Simulation summary

Within r2SCAN, harmonic, Rh$_{3}$Sn (P6$_{3}$/mmc, #194) is found to have a highest phonon frequency calculated with r2SCAN of 239 1/cm, a lowest wavenumber of the cell-doubling phonons calculated with r2SCAN (negative if imaginary) of 61 1/cm, an upper bound over lower bound of the lowest forbidden phonon frequency range (DFT-r2SCAN, 1 if there is none) of 1, a r2SCAN rms vibrational amplitude of Sn per Cartesian direction at 0 K of 0.0336 Å, a r2SCAN Sn-projected mean phonon frequency ⟨ω⟩ of 143 1/cm and a r²SCAN average force constant of tin of 156 N/m.
Within r2SCAN, harmonic, CuSn2Sb3 (Cc) is found to have a highest phonon frequency calculated with r2SCAN of 207 1/cm, a lowest wavenumber of the cell-doubling phonons calculated with r2SCAN (negative if imaginary) of 30 1/cm, an upper bound over lower bound of the lowest forbidden phonon frequency range (DFT-r2SCAN, 1 if there is none) of 1, a r2SCAN rms vibrational amplitude of Sn per Cartesian direction at 0 K of 0.0411 Å, a r2SCAN Sn-projected mean phonon frequency ⟨ω⟩ of 120 1/cm and a r²SCAN average force constant of tin of 124 N/m.